First-principles data

With PET-MAD-S 1.6 (machine-learned potential), we obtain for BaAg2TiF8 (space group P2/m) (-1.5% biaxial strain in the (100) plane) an atomic volume of 15.5 Å^3/atom.
Calculations on ZrAl8C7 (space group R-3m) with r2SCAN yield an ω_p of 0.57 eV, a √⟨v_F²⟩ of 1.65 ×10⁵ m/s, a resistivity–mean free path product (ρλ) of 303 ×10⁻¹⁶ Ω m², a smallest principal plasma frequency of 0.20 eV, an ω_p,max of 0.68 eV and a best-axis ρλ of 218 ×10⁻¹⁶ Ω m².